WC predicts that SrY2Se4 (#10) (remark: doubtful: it includes the strain energy of another functional's geometry) has a formation energy of -1.95 eV/atom.

r2SCAN+rVV10 predicts that Na3YBi2Te6 (C2/m) has a formation energy of -0.95 eV/atom.